First-principles data

[WC] CoAuP in P4/nmm: cell volume = 82.66 Å³, number of formula units Z = 2, volume per atom = 13.78 Å³
[r2SCAN+rVV10] ferrite (Fe): cell volume (2 atoms) = 23.32 Å³
[r2SCAN meta-GGA] CsRb2Br3 in P-3m1: cell volume = 263.3 Å³, number of atoms in the cell = 6, volume per atom = 43.89 Å³
[r2SCAN+rVV10] K2ZrSnTe4 in C2/c: cell volume (32 atoms) = 1207 Å³
[r2SCAN meta-GGA] La16Ni8O33 in I-4: cell volume (114 atoms) = 1514 Å³
[r2SCAN meta-GGA] SrPt2As2 in I4/mmm: cell volume = 205.8 Å³, number of formula units Z = 2
[HSE03] CoNiP in P4/nmm: cell volume = 64.85 Å³, number of atoms in the cell = 6, volume per atom = 10.81 Å³
[HSE06 hybrid DFT] Sc2BiS in R-3m: cell volume (hexagonal axes) = 260.5 Å³, number of formula units Z = 3
[r2SCAN+SOC] Ba4CuZn in P4/mmm: cell volume = 253.3 Å³, number of atoms in the cell = 6
[HSE06 hybrid DFT] BaPtTe in I41md: cell volume (Z = 4) = 347.5 Å³
[PBEsol+D3] RbInO2 in R-3m: cell volume (hexagonal axes, 12 atoms) = 182.1 Å³
[r2SCAN meta-GGA] V6Co16Si7 in Fm-3m: cell volume = 1307 Å³, number of atoms in the cell = 116